Within r2SCAN+U shifted to the HSE06 gap, Cs2KV2F7 in I4/mmm is found to have a n(0) of 1.56, an ε<sub>∞</sub> of 2.43, a real part of the complex refractive index at 589 nm of 1.57, a double refraction at long wavelengths of 0.005, a birefringence at 589 nm of 0.006 and an Abbe value of 60.
Within r2SCAN+rVV10 shifted to the HSE06 gap, B<sub>2</sub>BiF<sub>10</sub>H in P2<sub>1</sub>/m is found to have a n(0) of 1.50, an ε<sub>∞</sub> of 2.24, a real part of the complex refractive index at 589 nm of 1.51, a double refraction at long wavelengths of 0.011, a birefringence at 589 nm of 0.012 and an Abbe value of 65.
K6HBr5 in C2/m was studied in r2SCAN+rVV10 shifted to the HSE06 gap, where its n(0) equals 1.61, its ε<sub>∞</sub> equals 2.60, its real part of the complex refractive index at 589 nm equals 1.64, its double refraction at long wavelengths equals 0.000, its birefringence at 589 nm equals 0.000 and its Abbe value equals 32.
Within r2SCAN shifted to the HSE06 gap + SOC, Fr<sub>5</sub>NpO<sub>6</sub> in C2/m is found to have a n(0) of 1.92, an ε<sub>∞</sub> of 3.67, a real part of the complex refractive index at 589 nm of 1.96, a double refraction at long wavelengths of 0.027, a birefringence at 589 nm of 0.030 and an Abbe value of 25.
As<sub>2</sub>KO<sub>7</sub>Y in C2 was studied in r2SCAN shifted to the HSE06 gap, where its n(0) equals 1.68, its ε<sub>∞</sub> equals 2.83, its real part of the complex refractive index at 589 nm equals 1.70, its double refraction at long wavelengths equals 0.017, its birefringence at 589 nm equals 0.017 and its Abbe value equals 53.
YBe3P3 in R-3 was studied in r2SCAN shifted to the HSE06 gap, where its n(0) equals 3.23, its ε<sub>∞</sub> equals 10.5, its real part of the complex refractive index at 589 nm equals 4.05, its double refraction at long wavelengths equals 0.309, its birefringence at 589 nm equals 0.702 and its optical absorption edge at 1 μm⁻¹ (direct transitions only) equals 1.79 eV.
Within r2SCAN+rVV10 shifted to the HSE06 gap, AgBr<sub>4</sub>K<sub>2</sub> in P4/mmm is found to have a n(0) of 2.57, an ε<sub>∞</sub> of 6.62, a real part of the complex refractive index at 589 nm of 1.88, a double refraction at long wavelengths of 1.240, a birefringence at 589 nm of 0.312 and an optical absorption edge at 1 μm⁻¹ (direct transitions only) of 1.24 eV.
KC<sub>3</sub>O<sub>5</sub>N<sub>4</sub>H in P-1 was studied in r2SCAN shifted to the HSE06 gap, where its n(0) equals 1.76, its ε<sub>∞</sub> equals 3.11, its real part of the complex refractive index at 589 nm equals 1.83, its double refraction at long wavelengths equals 0.309, its birefringence at 589 nm equals 0.424 and its Abbe value equals 13.